Simulation summary

PET-OMat-S (machine-learned potential) gives TiZrO4 (#125) a unit-cell volume of 129.4 Å³ and a number of formula units Z of 2.
PET-OMAD-S+D3(BJ) (machine-learned potential) gives C14H12O8S4 (#2) a volume of the conventional unit cell (38 atoms) of 403.2 Å³.
r²SCAN gives MgAl5 (#194) a unit cell volume (12 atoms) of 202.4 Å³.
PET-MAD-S 1.6 (machine-learned potential) gives wurtzite ZnSe (P63mc) a unit cell volume of 91.14 Å³ and a number of formula units Z of 2.
r²SCAN gives CaZnSi (P63/mmc) a unit cell volume (Z = 2) of 126.2 Å³ and a volume per atom of 21.04 Å³.
GGA-PBE gives Al3In5O12 (#1) a unit cell volume of 217.9 Å³ and a number of formula units Z of 1.
PET-OMat-S (machine-learned potential) gives Fe4CoGa (#123) a conventional cell volume (6 atoms) of 70.84 Å³.
r²SCAN gives Fe2NiN (C2221) a unit cell volume of 164.8 Å³ and a number of atoms in the cell of 16.
r²SCAN predicts that Lu5Se4 (#166) has a cell volume V (hexagonal axes, 27 atoms) of 630.7 Å³.
rSCAN gives rock-salt potassium chloride a unit-cell volume (Z = 4) of 247.1 Å³ and a volume per atom of 30.89 Å³.
HSE predicts that La5Si3 (#140) has a volume of the unit cell of 902.1 Å³ and a number of atoms in the cell of 32.
PET-OMat-S (machine-learned potential) gives Ga4AlAs2Bi3 (#44) a unit cell volume (20 atoms) of 587.5 Å³.
r²SCAN gives Cs3PSe4 (Pnma) a volume of the conventional unit cell of 1223 Å³ and a number of formula units Z of 4.
r²SCAN predicts that Mo3MnB4 (#25) has a volume of the unit cell of 79.44 Å³, a number of formula units Z of 1 and a volume per atom of 9.930 Å³.
GGA-PBE gives LiCaP (#62) a unit cell volume (Z = 4) of 229.4 Å³ and a volume per atom of 19.12 Å³.
GGA-PBEsol gives Ba2Y2O5 (C2/m) a conventional cell volume (18 atoms) of 305.0 Å³.
LDA gives FeNi4 (#87) a unit cell volume (Z = 2) of 101.7 Å³ and a volume per atom of 10.17 Å³.
r²SCAN+rVV10 gives YPt2Ge2 (#139) a conventional cell volume (Z = 2) of 182.8 Å³ and a volume per atom of 18.28 Å³.
GGA-PBE predicts that PtNi3SiGe3 (#6) has a cell volume V (8 atoms) of 114.5 Å³.
rev-vdW-DF2 gives silver tetrachloroaurate (AgAuCl4) (#14) a cell volume V (Z = 2) of 298.6 Å³.
Stillinger-Weber (force field) gives Hg2Zn4TeSSe4 (#5) a volume of the unit cell (Z = 2) of 596.9 Å³.
SevenNet-0 (machine-learned potential) predicts that Ti3Ir2NiIn2Si (Amm2) has a volume of the unit cell (Z = 2) of 287.6 Å³.
r²SCAN gives Co5Ni2Ga (Amm2) a unit cell volume of 175.5 Å³, a number of formula units Z of 2 and a volume per atom of 10.97 Å³.
Stillinger-Weber (force field) predicts that Zn3HgS2Se2 (#25) has a cell volume V of 181.0 Å³ and a number of formula units Z of 1.